| Formula | Symmetry | Method | Remark | Result |
|---|---|---|---|---|
| ordered In0.5Ga0.25Al0.25As0.25P0.75 | #25 | PET-OMat-S (machine-learned potential) | - | cell volume V (8 atoms) 193.5 Å³; volume per atom 24.18 Å³ |
| La2Ru2Al | #127 | r2SCAN | - | cell volume 217.4 Å³; number of atoms in the cell 10 |
| NaRhF6 | #148 | SevenNet-0 (machine-learned potential) | doubtful: it relaxed to a cell whose proportions differ from the given one's by over 8% | volume of the conventional unit cell (hexagonal axes) 380.2 Å³; number of atoms in the cell 24 |
| LiNbRhGa | F-43m | MACE-MPA-0 (machine-learned potential) | - | cell volume V 231.2 Å³; number of formula units Z 4 |